Calculated properties

Calculations on Cs2AgAlCl6 (space group Fm-3m) with WC yield a theoretical smallest valence-to-conduction band gap at the same k-point of 2.111 eV.
Calculations on Mg2CdSn2Te5 (space group R3m) (on the lattice of Mg2CdZn2Te5) with HSE06 yield a theoretical smallest valence-to-conduction band gap at the same k-point of 1.029 eV.
With HSE06+D3, we obtain for HfSnS4 (space group P3m1) a theoretical smallest valence-to-conduction band gap at the same k-point of 2.690 eV.
With HSE06, we obtain for OsSi4As4 (space group P1) (on the lattice of OsSi4P4) a theoretical smallest valence-to-conduction band gap at the same k-point of 2.527 eV.
Calculations on ScGeNO2 (space group Imma) with PBEsol0 yield a theoretical smallest valence-to-conduction band gap at the same k-point of 3.202 eV and a median ħω of optical transitions of 8.648 eV.
With evGW0@r2SCAN, we obtain for C18H10S4 (space group P-1) a theoretical smallest valence-to-conduction band gap at the same k-point of 2.529 eV.
With HSE06, we obtain for the (11-20) surface plane of MgPbSnSe3 (space group P3m1) (10.3-Å-thick slab) a theoretical smallest valence-to-conduction band gap at the same k-point of 1.151 eV.
With BEEF-vdW, we obtain for BaPb2N2 (space group P-3m1) a theoretical smallest valence-to-conduction band gap at the same k-point of 0.235 eV.